Cs₂LiScCl₆ (R-3m)
functional: r²SCAN+rVV10
remark: without LO-TO splitting
top zone-centre optical mode: 364 cm-1

Li3SbS4 (I4/mmm)
functional: DFT (r2SCAN)
heat of formation: -0.9 eV/atom

Ag2Ga2GeO6 (C2/m)
functional: r²SCAN + spin-orbit coupling
intrinsic Seebeck coefficient at 900 K: -543 μV/K

rock salt SrO (Fm-3m), +1.5% uniaxial strain parallel to [001]
functional: mBEEF
calculated direct band gap: 4.110 eV
experimental value: unstrained SrO (NaCl structure, Fm-3m): smallest direct gap = 5.79 eV (2 K, at X)

CoC₂O₄·2H₂O (C2/c), (0 0 1) slab, terminated by 2 O, with CH₂, pattern: 1 of 2 that end so beneath
functional: r²SCAN+U+rVV10
average surface stress (fxx + fyy)/2 (positive in tension): 0.6 N/m

TaO (Pm-3m)
functional: DFT (r2SCAN)
nearest-neighbour bond length d(Ta–O): 2.10 Å

Cs₃KCu₂P₂ (Pm)
functional: hybrid DFT (HSE06)
calculated band-gap energy: 1.5 eV

C34H22N6O14Zn4 (P-1)
functional: r²SCAN+rVV10
me*: 9.40 m_0

Sr₂Pd₃PtAs₄ (P-4m2)
functional: DFT (r2SCAN)
N(EF) including spin-orbit coupling: 0.48 per eV per atom

B₄C (Cm)
functional: derived from r²SCAN and from AFQMC on cohesion (with the RPA's size correction)
cohesive energy per unit volume (AFQMC): 0.8914 eV/Å³

TmHI₂ (P6₃/mmc), (0001) slab
functional: r²SCAN+rVV10
remark: 4f levels left out
surface electron affinity (semilocal DFT): 2.71 eV
surface semi-local DFT ionization potential (IP): 5.91 eV

Rb₃PmEr₂S₆ (C2/m)
functional: r²SCAN+rVV10
nearest-neighbour bond length d(Er–S): 2.74 Å
nearest-neighbour bond length d(Pm–S): 2.82 Å
nearest-neighbour bond length d(Rb–S): 3.26 Å

MnSnF6 (P-1), on the lattice of CuSnF6
functional: r²SCAN+rVV10
net magnetic moment μ: 0.6 μB per atom

LaOs2Si2 (I4/mmm)
functional: DFT (r2SCAN)
a-axis resistivity at room temperature: 28 μΩ-cm
resistivity ρc at room temperature: 11 μΩ-cm

Au4InBiSb2 (I4/mmm)
functional: DFT (r2SCAN)
absorption cross section per unit volume of a small sphere in water from 400 to 700 nm: 7.2 μm²/μm³
absorption cross section per unit volume of a small sphere in water from 700 to 1350 nm: 1.7 μm²/μm³

Fe4Pd5Au (P4/mmm)
functional: DFT (r2SCAN)
fractional change in magnetic moment per fractional change in volume: 0.27
bulk modulus: 174 GPa